Simulation summary

[r²SCAN with HSE06 band edges] Y2(CN2)3 [C2/m]: p type limit above valence band = 1.19 eV, n type limit below conduction band = -0.19 eV
[r²SCAN+rVV10 with HSE06 band edges] Ge₄Se₉ [Pca2₁, #29] (remark: only lower bounds): p type limit above valence band = 0.09 eV, n type limit below conduction band = 0.16 eV
[r²SCAN+rVV10 with HSE06 band edges] BiIn2GaS6 [P21/m]: p type limit above valence band = 0.81 eV, n type limit below conduction band = 0.32 eV
[r²SCAN with HSE06 band edges] delafossite CuInO2 [R-3m] (remark: only lower bounds): p type limit above valence band = -0.41 eV
[r²SCAN with HSE06 band edges] CClLaN₂ [P2₁/m, #11]: p type limit above valence band = 2.03 eV, n type limit below conduction band = 0.51 eV
[r²SCAN with HSE06 band edges] Ag6SiO4(SeO4) [I41/amd]: p type limit above valence band = -0.87 eV, n type limit below conduction band = -0.63 eV
[r²SCAN with HSE06 band edges] B₂CsNbO₆ [Pmn2₁, #31]: p type limit above valence band = 1.75 eV
[r²SCAN with HSE06 band edges] rock-salt cadmium monoxide: p type limit above valence band = 0.51 eV, n type limit below conduction band = -2.25 eV
[r²SCAN with HSE06 band edges] La3BeAlS7 [P63]: p type limit above valence band = 1.48 eV, n type limit below conduction band = 0.87 eV
[r²SCAN with HSE06 band edges] CdCu₂SSe₃Sn [Cm, #8]: p type limit above valence band = 0.14 eV, n type limit below conduction band = 0.03 eV